First-principles data

Crystal	Space group	Theory	Result
ZrTiO<sub>4</sub>	I-4m2, No. 119	PET-OMAD-S (machine-learned potential)	unit cell volume 152.7 Å³; number of atoms in the cell 12
RbCdAs	P4/nmm, No. 129	r²SCAN	unit cell volume 177.5 Å³; number of formula units Z 2; volume per atom 29.59 Å³